DFT results

formula & symmetry & case & functional & result \\
\hline
sillimanite (Al$_2$SiO$_5$) & Pnma & Si interstitial (Si$_{\mathrm{i}}$), growth conditions most conducive to defect formation & r2SCAN with HSE06 band edges & E$_{form}$ at the VBM (q = +4) -8.39 eV; E$_{form}$ at the VBM (q = +3) -5.82 eV; E$_{form}$ at the VBM (q = +1) 1.96 eV; E$_{form}$ at the VBM (q = 0) 6.55 eV; E$_{form}$ at the VBM (q = -1) 12.94 eV; E$_{form}$ at the VBM (q = -2) 19.30 eV \\
Ag1 Ge1 In1 Se4 & I$\bar{4}$ & uniaxial [001] strain of +1.5% & r2SCAN+D3(BJ) & total energy per atom referenced to zero strain 0.519 meV/atom; uniaxial normal stress (compression negative) 0.435 GPa \\
VRh5Zn4 & P4/mmm & - & DFT-r2SCAN & L* 78; redness (a*) 1; CIE 1976 b* coordinate 0.00; C*$_{ab}$ 1 \\
Li2 Mn3 O10 Rh2 & I4$_1$ & - & r2SCAN+U & mean atomic volume 10.4 Å^3/atom \\
Bi2 O4 Sr1 & C2/m & Pd-for-Bi substitution (Pd$_{\mathrm{Bi}}$) (site 2 of 2), site fraction 1/8 & r2SCAN+rVV10 & computed largest E$_g$ near the Fermi energy 1.242 eV; computed electronic gap between occupied and empty levels 0.509 eV \\
C1 N1 Sc4 & P2/m & - & DFT-r2SCAN & Sc 3d partial density of states at the Fermi level per eV per Sc atom 0.86; C 2p partial density of states at the Fermi level per eV per C atom 0.049; N 2p partial density of states at the Fermi level per eV per N atom 0.025 \\
Ba3 Pb7 Tl4 & C2/m & - & Meep, on r2SCAN & WGP ER (λ = 365 nm) 27.3 dB; optical transmission through the wire-grid polarizer (WGP) at 365 nm 71 % \\
Pt2Cu2P & Ccc2 & - & DFT-r2SCAN & Re ε$_r$ at 633 nm wavelength 8.9; imaginary permittivity ε″ at 633 nm 17 \\
P41212 SiO2(101) on C2/c Ta2O5(100) & - & - & r2SCAN+rVV10 & shortest interatomic distance across the interface 1.64 angstrom \\
Au1 Sn2 Zr6 & P$\bar{6}$2m & - & DFT-r2SCAN & electronic density of states N(E$_F$) with SO coupling 0.74 per eV per atom \\
C$_{12}$H$_8$Br$_2$CoN$_4$ & P$\bar{1}$ & - & r2SCAN+rVV10 & computed derivative of the smallest direct gap with respect to ln V 2.09 eV; logarithmic derivative of the magnetic moment with respect to volume 0.04; bulk modulus under hydrostatic loading 10.4 GPa \\
Ni1 Pt1 Sr1 & P6$_3$/mmc & - & DFT-r2SCAN & V$_{zz}$(Sr) -6.45 ×10²¹ V/m²; EFG asymmetry parameter η at the Sr site 0.00; Sr quadrupolar coupling magnitude 47.6 MHz; Sr NQR frequency ν$_{NQR}$ (highest line) 7.93 MHz; V$_{zz}$(Ni) -7.11 ×10²¹ V/m²; EFG asymmetry parameter η at the Ni site 0.00 \\